According to DFT-r2SCAN, tetragonal Nb₃Si [I-4] has an rms displacement of Nb along c at 298 K of 0.067 angstrom, a root-mean-square displacement of niobium perpendicular to the c axis at 298 K of 0.069 angstrom, an rms displacement of Si along c at 298 K of 0.070 angstrom and a root-mean-square displacement of silicon perpendicular to the c axis at 298 K of 0.074 angstrom.
According to DFT-r2SCAN, orthorhombic BaSn [Cmcm] has an rms displacement of Ba along the a axis at 298 K of 0.111 angstrom, an rms displacement of Ba along the b axis at 298 K of 0.119 angstrom, an rms displacement of Ba along c at 298 K of 0.115 angstrom, an rms displacement of Sn along the a axis at 298 K of 0.119 angstrom, an rms displacement of Sn along the b axis at 298 K of 0.115 angstrom and an rms displacement of Sn along c at 298 K of 0.106 angstrom.
At the DFT-r2SCAN level, tetragonal EuZn₂Ge₂ [P4/nmm] shows an rms displacement of Eu along c at 298 K of 0.110 angstrom, a root-mean-square displacement of europium perpendicular to the c axis at 298 K of 0.094 angstrom, an rms displacement of Zn along c at 298 K of 0.097 angstrom, a root-mean-square displacement of zinc perpendicular to the c axis at 298 K of 0.112 angstrom, an rms displacement of Ge along c at 298 K of 0.087 angstrom and a root-mean-square displacement of germanium perpendicular to the c axis at 298 K of 0.101 angstrom.
According to r2SCAN+rVV10, monoclinic SrLaAgS₃ [P2₁/m] has an rms displacement of La along the a axis at 298 K of 0.081 angstrom, an rms displacement of La along the b axis at 298 K of 0.078 angstrom, an rms displacement of La along c at 298 K of 0.100 angstrom, an rms displacement of S along the a axis at 298 K of 0.093 angstrom, an rms displacement of S along the b axis at 298 K of 0.094 angstrom and an rms displacement of S along c at 298 K of 0.100 angstrom.
According to DFT-r2SCAN, monoclinic KBe₂B₃O₇ [C2/c] has an rms displacement of B along the a axis at 298 K of 0.073 angstrom, an rms displacement of B along the b axis at 298 K of 0.072 angstrom, an rms displacement of B along c at 298 K of 0.108 angstrom, an rms displacement of O along the a axis at 298 K of 0.078 angstrom, an rms displacement of O along the b axis at 298 K of 0.077 angstrom and an rms displacement of O along c at 298 K of 0.131 angstrom.
At the DFT-r2SCAN level, monoclinic MoAl₄ [Cm] shows an rms displacement of Mo along the a axis at 298 K of 0.054 angstrom, an rms displacement of Mo along the b axis at 298 K of 0.057 angstrom, an rms displacement of Mo along c at 298 K of 0.056 angstrom, an rms displacement of Al along the a axis at 298 K of 0.084 angstrom, an rms displacement of Al along the b axis at 298 K of 0.083 angstrom and an rms displacement of Al along c at 298 K of 0.088 angstrom.
At the DFT-r2SCAN level, monoclinic Ca₃Al₂P₄ [C2/c] shows an rms displacement of P along the a axis at 298 K of 0.084 angstrom, an rms displacement of P along the b axis at 298 K of 0.079 angstrom and an rms displacement of P along c at 298 K of 0.097 angstrom.
According to DFT-r2SCAN, trigonal MgGeTeO₆ [P-31c] has an rms displacement of O along c at 298 K of 0.073 angstrom and a root-mean-square displacement of oxygen perpendicular to the c axis at 298 K of 0.069 angstrom.
At the DFT-r2SCAN level, tetragonal LaY(AsO₄)₂ [I-4] shows an rms displacement of La along c at 298 K of 0.063 angstrom, a root-mean-square displacement of lanthanum perpendicular to the c axis at 298 K of 0.069 angstrom, an rms displacement of Y along c at 298 K of 0.068 angstrom, a root-mean-square displacement of yttrium perpendicular to the c axis at 298 K of 0.071 angstrom, an rms displacement of As along c at 298 K of 0.067 angstrom and a root-mean-square displacement of arsenic perpendicular to the c axis at 298 K of 0.059 angstrom.
According to r2SCAN+rVV10, trigonal GeSb₄Te₆S [P-3m1] has an rms displacement of Ge along c at 298 K of 0.151 angstrom, a root-mean-square displacement of germanium perpendicular to the c axis at 298 K of 0.122 angstrom, an rms displacement of Sb along c at 298 K of 0.145 angstrom, a root-mean-square displacement of antimony perpendicular to the c axis at 298 K of 0.116 angstrom, an rms displacement of Te along c at 298 K of 0.118 angstrom and a root-mean-square displacement of tellurium perpendicular to the c axis at 298 K of 0.100 angstrom.
According to r2SCAN+rVV10, hexagonal Sr₄OI₆ [P6₃mc] has an rms displacement of Sr along c at 298 K of 0.123 angstrom, a root-mean-square displacement of strontium perpendicular to the c axis at 298 K of 0.130 angstrom, an rms displacement of O along c at 298 K of 0.114 angstrom, a root-mean-square displacement of oxygen perpendicular to the c axis at 298 K of 0.110 angstrom, an rms displacement of I along c at 298 K of 0.137 angstrom and a root-mean-square displacement of iodine perpendicular to the c axis at 298 K of 0.132 angstrom.
According to r2SCAN+U, GeV2O4F2 [Pnma] has an rms displacement of Ge along the a axis at 298 K of 0.060 angstrom, an rms displacement of Ge along the b axis at 298 K of 0.060 angstrom, an rms displacement of Ge along c at 298 K of 0.059 angstrom, an rms displacement of V along the a axis at 298 K of 0.063 angstrom, an rms displacement of V along the b axis at 298 K of 0.062 angstrom and an rms displacement of V along c at 298 K of 0.066 angstrom.
According to DFT-r2SCAN, natrolite (Na₂Al₂Si₃O₁₀·2H₂O) has an rms displacement of Na along the a axis at 298 K of 0.121 angstrom, an rms displacement of Na along the b axis at 298 K of 0.121 angstrom, an rms displacement of Na along c at 298 K of 0.130 angstrom, an rms displacement of Al along the a axis at 298 K of 0.080 angstrom, an rms displacement of Al along the b axis at 298 K of 0.071 angstrom and an rms displacement of Al along c at 298 K of 0.081 angstrom.
According to DFT-r2SCAN, rhombohedral Li₃Y₃HfS₈ [R-3m] has an rms displacement of Li along c at 298 K of 0.166 angstrom, a root-mean-square displacement of lithium perpendicular to the c axis at 298 K of 0.197 angstrom, an rms displacement of Y along c at 298 K of 0.114 angstrom, a root-mean-square displacement of yttrium perpendicular to the c axis at 298 K of 0.081 angstrom, an rms displacement of Hf along c at 298 K of 0.104 angstrom and a root-mean-square displacement of hafnium perpendicular to the c axis at 298 K of 0.082 angstrom.
At the DFT-r2SCAN level, HP-potassium triborate shows an rms displacement of K along the a axis at 298 K of 0.130 angstrom, an rms displacement of K along the b axis at 298 K of 0.129 angstrom, an rms displacement of K along c at 298 K of 0.133 angstrom, an rms displacement of B along the a axis at 298 K of 0.077 angstrom, an rms displacement of B along the b axis at 298 K of 0.069 angstrom and an rms displacement of B along c at 298 K of 0.073 angstrom.
According to DFT-r2SCAN, monoclinic LiBeN [P2₁/c] has an rms displacement of Li along the a axis at 298 K of 0.100 angstrom, an rms displacement of Li along the b axis at 298 K of 0.102 angstrom, an rms displacement of Li along c at 298 K of 0.104 angstrom, an rms displacement of Be along the a axis at 298 K of 0.080 angstrom, an rms displacement of Be along the b axis at 298 K of 0.074 angstrom and an rms displacement of Be along c at 298 K of 0.064 angstrom.
According to DFT-r2SCAN, NaLiNb2O4 [P-3m1] has an rms displacement of Na along c at 298 K of 0.076 angstrom, a root-mean-square displacement of sodium perpendicular to the c axis at 298 K of 0.083 angstrom, an rms displacement of Li along c at 298 K of 0.101 angstrom, a root-mean-square displacement of lithium perpendicular to the c axis at 298 K of 0.123 angstrom, an rms displacement of Nb along c at 298 K of 0.049 angstrom and a root-mean-square displacement of niobium perpendicular to the c axis at 298 K of 0.044 angstrom.
At the DFT-r2SCAN level, orthorhombic NdCrS₃ [Pnma] shows an rms displacement of Nd along the a axis at 298 K of 0.086 angstrom, an rms displacement of Nd along the b axis at 298 K of 0.066 angstrom, an rms displacement of Nd along c at 298 K of 0.080 angstrom, an rms displacement of Cr along the a axis at 298 K of 0.074 angstrom, an rms displacement of Cr along the b axis at 298 K of 0.072 angstrom and an rms displacement of Cr along c at 298 K of 0.070 angstrom.
At the DFT-r2SCAN level, Sr2CaMoO6 [P21/c] shows an rms displacement of Sr along the a axis at 298 K of 0.092 angstrom, an rms displacement of Sr along the b axis at 298 K of 0.091 angstrom, an rms displacement of Sr along c at 298 K of 0.092 angstrom, an rms displacement of Ca along the a axis at 298 K of 0.074 angstrom, an rms displacement of Ca along the b axis at 298 K of 0.072 angstrom and an rms displacement of Ca along c at 298 K of 0.075 angstrom.
At the DFT-r2SCAN level, hexagonal BaZrSi₃O₉ (barium zirconium silicate) [P-6c2] shows an rms displacement of Ba along c at 298 K of 0.134 angstrom, a root-mean-square displacement of barium perpendicular to the c axis at 298 K of 0.097 angstrom, an rms displacement of Zr along c at 298 K of 0.064 angstrom, a root-mean-square displacement of zirconium perpendicular to the c axis at 298 K of 0.072 angstrom, an rms displacement of Si along c at 298 K of 0.072 angstrom and a root-mean-square displacement of silicon perpendicular to the c axis at 298 K of 0.067 angstrom.
According to DFT-r2SCAN, orthorhombic Li₆Sr₃Ta₂O₁₁ [Pmma] has an rms displacement of Ta along the a axis at 298 K of 0.062 angstrom, an rms displacement of Ta along the b axis at 298 K of 0.059 angstrom, an rms displacement of Ta along c at 298 K of 0.061 angstrom, an rms displacement of O along the a axis at 298 K of 0.087 angstrom, an rms displacement of O along the b axis at 298 K of 0.083 angstrom and an rms displacement of O along c at 298 K of 0.086 angstrom.
According to DFT-r2SCAN, La3InCrS7 [P1] has an rms displacement of Cr along the a axis at 298 K of 0.113 angstrom, an rms displacement of Cr along the b axis at 298 K of 0.098 angstrom, an rms displacement of Cr along c at 298 K of 0.100 angstrom, an rms displacement of S along the a axis at 298 K of 0.111 angstrom, an rms displacement of S along the b axis at 298 K of 0.100 angstrom and an rms displacement of S along c at 298 K of 0.100 angstrom.
At the DFT-r2SCAN level, Zr2N2S [P63/mmc] shows an rms displacement of Zr along c at 298 K of 0.059 angstrom, a root-mean-square displacement of zirconium perpendicular to the c axis at 298 K of 0.056 angstrom, an rms displacement of N along c at 298 K of 0.067 angstrom, a root-mean-square displacement of nitrogen perpendicular to the c axis at 298 K of 0.066 angstrom, an rms displacement of S along c at 298 K of 0.069 angstrom and a root-mean-square displacement of sulfur perpendicular to the c axis at 298 K of 0.070 angstrom.
At the DFT-r2SCAN level, Na5Ho4Si4O16F [I-4] shows an rms displacement of Na along c at 298 K of 0.155 angstrom, a root-mean-square displacement of sodium perpendicular to the c axis at 298 K of 0.104 angstrom, an rms displacement of Ho along c at 298 K of 0.068 angstrom, a root-mean-square displacement of holmium perpendicular to the c axis at 298 K of 0.064 angstrom, an rms displacement of Si along c at 298 K of 0.060 angstrom and a root-mean-square displacement of silicon perpendicular to the c axis at 298 K of 0.066 angstrom.
According to DFT-r2SCAN, orthorhombic BaCuV₂O₇ [Pnma] has an rms displacement of Ba along the a axis at 298 K of 0.100 angstrom, an rms displacement of Ba along the b axis at 298 K of 0.088 angstrom, an rms displacement of Ba along c at 298 K of 0.091 angstrom, an rms displacement of Cu along the a axis at 298 K of 0.097 angstrom, an rms displacement of Cu along the b axis at 298 K of 0.070 angstrom and an rms displacement of Cu along c at 298 K of 0.077 angstrom.
At the DFT-r2SCAN level, triclinic Bi₄Ta₂O₁₁ [P-1] shows an rms displacement of Bi along the a axis at 298 K of 0.089 angstrom, an rms displacement of Bi along the b axis at 298 K of 0.089 angstrom, an rms displacement of Bi along c at 298 K of 0.086 angstrom, an rms displacement of Ta along the a axis at 298 K of 0.069 angstrom, an rms displacement of Ta along the b axis at 298 K of 0.064 angstrom and an rms displacement of Ta along c at 298 K of 0.074 angstrom.
According to r2SCAN+rVV10, monoclinic Sr₃In₂As₄ [C2/c] has an rms displacement of As along the a axis at 298 K of 0.100 angstrom, an rms displacement of As along the b axis at 298 K of 0.092 angstrom and an rms displacement of As along c at 298 K of 0.118 angstrom.
According to DFT-r2SCAN, monoclinic SrVO₂(PO₄) [P2₁/c] has an rms displacement of Sr along the a axis at 298 K of 0.101 angstrom, an rms displacement of Sr along the b axis at 298 K of 0.085 angstrom, an rms displacement of Sr along c at 298 K of 0.095 angstrom, an rms displacement of V along the a axis at 298 K of 0.081 angstrom, an rms displacement of V along the b axis at 298 K of 0.070 angstrom and an rms displacement of V along c at 298 K of 0.075 angstrom.
According to r2SCAN+rVV10, trigonal GaGeSb [P-3m1] has an rms displacement of Ga along c at 298 K of 0.110 angstrom, a root-mean-square displacement of gallium perpendicular to the c axis at 298 K of 0.121 angstrom, an rms displacement of Ge along c at 298 K of 0.109 angstrom, a root-mean-square displacement of germanium perpendicular to the c axis at 298 K of 0.103 angstrom, an rms displacement of Sb along c at 298 K of 0.108 angstrom and a root-mean-square displacement of antimony perpendicular to the c axis at 298 K of 0.112 angstrom.
At the r2SCAN+U level, trigonal FeScIrO₆ [P-31c] shows an rms displacement of Fe along c at 298 K of 0.071 angstrom, a root-mean-square displacement of iron perpendicular to the c axis at 298 K of 0.071 angstrom, an rms displacement of Sc along c at 298 K of 0.090 angstrom, a root-mean-square displacement of scandium perpendicular to the c axis at 298 K of 0.061 angstrom, an rms displacement of Ir along c at 298 K of 0.056 angstrom and a root-mean-square displacement of iridium perpendicular to the c axis at 298 K of 0.049 angstrom.
According to r2SCAN+U, triclinic Ca₃CoRhO₆ [P-1] has an rms displacement of Rh along the a axis at 298 K of 0.058 angstrom, an rms displacement of Rh along the b axis at 298 K of 0.059 angstrom, an rms displacement of Rh along c at 298 K of 0.058 angstrom, an rms displacement of O along the a axis at 298 K of 0.087 angstrom, an rms displacement of O along the b axis at 298 K of 0.092 angstrom and an rms displacement of O along c at 298 K of 0.092 angstrom.
According to DFT-r2SCAN, orthorhombic Na₂PdS₂ [Cmc2₁] has an rms displacement of Na along the a axis at 298 K of 0.141 angstrom, an rms displacement of Na along the b axis at 298 K of 0.133 angstrom, an rms displacement of Na along c at 298 K of 0.151 angstrom, an rms displacement of Pd along the a axis at 298 K of 0.079 angstrom, an rms displacement of Pd along the b axis at 298 K of 0.099 angstrom and an rms displacement of Pd along c at 298 K of 0.098 angstrom.